Calculated properties

When CuCl (F-43m) is measured, the formation enthalpy is -0.711 eV/atom. With r²SCAN, we obtain for copper(I) chloride-IV an energy of formation of -0.5 eV/atom.
With r²SCAN, we obtain for TlC2O2 [C2/m] an energy of formation of -0.6 eV/atom.
Calculations on Sc3ZrC3 [R3c] with r2SCAN+rVV10 yield an energy of formation of -0.6 eV/atom.
With r²SCAN, we obtain for hexagonal As1 Hg1 K1 [P6₃/mmc, #194] an energy of formation of -0.5 eV/atom.
Calculations on trigonal Ar1 As2 [P3̄m1, #164] with r2SCAN+D4 yield an energy of formation of 0.0 eV/atom.
Calculations on monoclinic Br4 Ce1 Cl2 Li2 [C2/m, #12] with r2SCAN+rVV10 yield an energy of formation of -1.9 eV/atom.
Calculations on tetragonal Au1 Ca2 In1 [P4/mmm, #123] with GGA-PBE yield an energy of formation of -0.6 eV/atom.
Calculations on tetragonal C8 Hf5 Nb3 [P4/mmm, #123] with PET-OMat-S (machine-learned potential) yield an energy of formation of -0.8 eV/atom.
Calculations on YBiNb2O8 [C2] with r²SCAN yield an energy of formation of -2.9 eV/atom.
Calculations on tetragonal Be2 Pt1 Si1 Sr1 [I4mm, #107] with GGA-PBEsol yield an energy of formation of -0.4 eV/atom.
Calculations on rhombohedral Co1 Ni2 Pd2 [R3m, #160] with PET-OMat-S (machine-learned potential) yield an energy of formation of 0.1 eV/atom.
With r2SCAN+rVV10, we obtain for monoclinic BBO (BaB₂O₄) [P2₁/c, #14] an energy of formation of -2.9 eV/atom.